Simulation summary

OFR2 gives Hf2Sn [I4/mcm] a cell volume (12 atoms) of 259.3 Å³ and a volume per atom of 21.61 Å³. Stillinger-Weber (force field) predicts that ordered Cd0.625Hg0.375Te [Pm] has a cell volume of 542.0 Å³, a number of atoms in the cell of 16 and a volume per atom of 33.87 Å³. SevenNet-l3i5 (machine-learned potential) gives MoCo2NiAl2 [I4mm] a cell volume (Z = 4) of 297.0 Å³. DFT (PBEsol) predicts that Ba3ZrHf2O9 [P4/mmm] has a cell volume (15 atoms) of 215.7 Å³ and a volume per atom of 14.38 Å³. EAM (force field) gives 4H-Au [P63/mmc] a cell volume (4 atoms) of 68.03 Å³. SevenNet-0 (machine-learned potential) predicts that V3As2Se3 [P-62m] has a cell volume of 146.8 Å³ and a number of formula units Z of 1. HSE06 hybrid DFT gives ZnGa2SiAs4 [I-42m] a cell volume (Z = 2) of 356.6 Å³. r2SCAN meta-GGA predicts that SiGe5 [I-4m2] has a cell volume (12 atoms) of 267.6 Å³. DFT-LDA gives TaReS2Se2 [P3m1] a cell volume of 111.1 Å³ and a number of atoms in the cell of 6. r2SCAN meta-GGA gives KLiSe [P4/nmm] a cell volume of 146.0 Å³ and a number of atoms in the cell of 6. PET-MAD-S 1.6 (machine-learned potential) predicts that Cd2Pb3SnS6 [P3m1] has a cell volume (Z = 1) of 288.9 Å³. DFT-LDA predicts that xenotime yttrium phosphate has a cell volume of 276.4 Å³, a number of formula units Z of 4 and a volume per atom of 11.52 Å³. DFT (PBEsol) predicts that MnSnNAs [P3m1] has a cell volume of 71.01 Å³, a number of atoms in the cell of 4 and a volume per atom of 17.75 Å³. r²SCAN+rVV10 gives Cs2SnBr5F [I4mm] a cell volume of 606.8 Å³, a number of atoms in the cell of 18 and a volume per atom of 33.71 Å³. DFT (PBEsol) predicts that Mo2Si [P-62m] has a cell volume of 129.1 Å³ and a number of atoms in the cell of 9. HSE06 hybrid DFT gives NaInTe2 [R-3m] a cell volume (hexagonal axes) of 362.5 Å³, a number of atoms in the cell of 12 and a volume per atom of 30.21 Å³. r2SCAN meta-GGA predicts that ScIr2Zn [Fm-3m] has a cell volume of 240.3 Å³ and a number of atoms in the cell of 16. r2SCAN meta-GGA predicts that Na2Nd2Cu(BO3)3 [Ima2] has a cell volume of 817.4 Å³, a number of atoms in the cell of 68 and a volume per atom of 12.02 Å³. r2SCAN meta-GGA gives TaMo7 [R-3m] a cell volume (hexagonal axes) of 381.2 Å³, a number of formula units Z of 3 and a volume per atom of 15.88 Å³. r2SCAN meta-GGA gives SrAl3 [Pmmn] a cell volume of 186.7 Å³, a number of atoms in the cell of 8 and a volume per atom of 23.34 Å³. r2SCAN meta-GGA predicts that CuMnVO4 [Cmcm] has a cell volume of 319.2 Å³ and a number of atoms in the cell of 28. r2SCAN meta-GGA gives Co7Ir [Fm-3m] a cell volume of 368.3 Å³, a number of atoms in the cell of 32 and a volume per atom of 11.51 Å³. PET-OMat-S (machine-learned potential) predicts that Co4Ni3Pt2Cu [Cm] has a cell volume of 241.6 Å³ and a number of atoms in the cell of 20. GFN1-xTB (tight binding) gives Ga5AlN6 [P31m] a cell volume of 154.2 Å³, a number of atoms in the cell of 12 and a volume per atom of 12.85 Å³. DFT (PBEsol) predicts that MgAg4Al2 [R-3m] has a cell volume (hexagonal axes) of 362.9 Å³, a number of formula units Z of 3 and a volume per atom of 17.28 Å³. r2SCAN meta-GGA gives CuCoVO4(OH) [P2_12_12_1] a cell volume of 371.2 Å³ and a number of formula units Z of 4. MACE-MPA-0 (machine-learned potential) gives CoNiAg4 [P4/mmm] a cell volume (Z = 1) of 94.11 Å³. r2SCAN meta-GGA gives wadsleyite (Mg2SiO4) [Imma] a cell volume of 537.6 Å³ and a number of atoms in the cell of 56. r2SCAN meta-GGA gives PtGe2O6 [Pbcn] a cell volume (36 atoms) of 348.5 Å³. EAM (force field) predicts that Ti2CoCuAl4 [R-3m] has a cell volume (hexagonal axes, 24 atoms) of 385.3 Å³. DFT (PBE) predicts that YScInN3 [P3m1] has a cell volume of 78.19 Å³, a number of atoms in the cell of 6 and a volume per atom of 13.03 Å³. DFT (PBEsol) gives cotunnite-type strontium hydride a cell volume of 171.5 Å³, a number of formula units Z of 4 and a volume per atom of 14.29 Å³.